{"formula": "RhZnTlF6", "sg": "Imma", "xc": "r2SCAN", "DOS effective mass md* of the conduction band [m_0]": 4.3, "conduction-band effective DOS at 300 K [cm⁻³]": 2.2e+20, "E_CB2 − E_CB1 [eV]": 0.65, "effective mass (holes) [m_0]": 5.4, "density of states effective mass of holes [m_0]": 13, "effective density of states in the valence band at 300 K [cm⁻³]": 1.1e+21}
{"formula": "RbNbTeO6", "sg": "Imma", "xc": "r2SCAN", "electric field gradient (EFG) Vzz at rubidium nuclei [×10²¹ V/m²]": 0.45, "electric field gradient asymmetry η at the rubidium nucleus": 0.76, "absolute value of the nuclear quadrupole coupling constant of rubidium [MHz]": 1.45, "highest nuclear quadrupole resonance frequency of rubidium [MHz]": 0.793, "electric field gradient (EFG) Vzz at niobium nuclei [×10²¹ V/m²]": -8.22, "electric field gradient asymmetry η at the niobium nucleus": 0.51}
{"formula": "Sn4Ni5Mn3", "sg": "P-3m1", "xc": "r2SCAN", "ΔHf [eV atom⁻¹]": -0.16}
{"formula": "SrSc2TiS6", "sg": "P-3m1", "xc": "r2SCAN", "calculated band gap [eV]": 0.75}
{"formula": "NbBa3P3O", "sg": "Pnma", "case": "at 600 K", "xc": "r2SCAN+rVV10", "phonon frequency below which 50% of the heat is carried [cm⁻¹]": 32, "phonon frequency below which 90% of the heat is carried [cm⁻¹]": 77}
{"formula": "Pd5AgSe", "sg": "P4/mmm", "xc": "r2SCAN", "electronic density of states near the Fermi level (within about 0.2 eV) [states/eV per atom]": 0.448}
{"formula": "Na3SbS4", "sg": "I-43m", "xc": "r2SCAN", "electric field gradient (EFG) Vzz at sodium nuclei [×10²¹ V/m²]": -0.72, "electric field gradient asymmetry η at the sodium nucleus": 0.00, "absolute value of the nuclear quadrupole coupling constant of sodium [MHz]": 1.81, "highest nuclear quadrupole resonance frequency of sodium [MHz]": 0.904, "electric field gradient (EFG) Vzz at antimony nuclei [×10²¹ V/m²]": 0.00, "electric field gradient (EFG) Vzz at sulfur nuclei [×10²¹ V/m²]": 19.3}
{"formula": "V2OF5", "sg": "C2", "case": "-3.6% biaxial strain in the (001) plane, other dimensions held", "xc": "PBEsol", "magnetization M [μ_B/atom]": 0.38}
{"formula": "RbPrSe2 (10-14)/InSb (110)", "xc": "r2SCAN+rVV10", "work of separation W_sep [J m⁻²]": 0.384, "closest atomic contact across the interface [angstrom]": 2.80, "interfacial dipole [eV]": -0.893}
{"formula": "TlTe2O6", "sg": "Fd-3m", "xc": "r2SCAN", "avg. Bader vol. (Tl) [Å^3]": 33.5, "avg. Bader vol. (Te) [Å^3]": 9.5, "avg. Bader vol. (O) [Å^3]": 14.7}
{"formula": "SnGaTi4N2", "sg": "P-6m2", "case": "on the lattice of Zr4GaSnN2", "xc": "r2SCAN", "avg. NN distance rNN [angstrom]": 2.412, "mean distance between the titanium site and the 3 closest atoms [angstrom]": 2.162}
{"formula": "wurtzite-stannite ZnCu2SiSe4", "case": "Cu vacancy, in the growth that favours it most", "xc": "r2SCAN with HSE06 band edges", "formation energy E_f of the defect with charge 0 for a Fermi level at the top of the valence band [eV]": 0.71, "formation energy E_f of the defect with charge -1 for a Fermi level at the top of the valence band [eV]": 0.79}
{"formula": "full-Heusler AlTaFe2", "case": "at 300 K", "xc": "r2SCAN", "heat-carrier mean free path (median) [nm]": 210, "thermal-conductivity-weighted median phonon group velocity [km s⁻¹]": 3.7, "median τph (heat carriers) [ps]": 61}
{"formula": "C20H12FeN8Pd", "sg": "P-1", "case": "holes", "xc": "r2SCAN + spin-orbit coupling", "largest ratio of power factor to scattering time at 300 K [×10¹⁰ W/(m K² s)]": 5.6, "largest ratio of power factor to scattering time at 600 K [×10¹⁰ W/(m K² s)]": 8.2, "largest ratio of power factor to scattering time at 900 K [×10¹⁰ W/(m K² s)]": 8.6}
{"formula": "TaCuO3", "sg": "Pnma", "case": "n-type conduction", "xc": "HSE06 + spin-orbit coupling", "Seebeck coefficient α for a doping density of 1e+18/cm³ at 900 K [μV/K]": -757, "Seebeck coefficient α for a doping density of 1e+19/cm³ at 900 K [μV/K]": -558, "Seebeck coefficient α for a doping density of 1e+20/cm³ at 900 K [μV/K]": -362, "Seebeck coefficient α for a doping density of 1e+21/cm³ at 900 K [μV/K]": -171}
{"formula": "Mn3Ga (112) on top of CaMg2Sb2 (0001)", "xc": "r2SCAN+rVV10 with HSE06 band edges", "remark": "this method failed a lab check: a barrier's change between two metals on one substrate", "electron injection barrier [eV]": 0.66, "hole injection barrier [eV]": 0.51}